Simulation summary

PET-OMat-S (machine-learned potential) predicts that La2Zn3Cd (P-6m2, no. 187) has a conventional cell volume of 145.5 Å³ and a number of formula units Z of 1.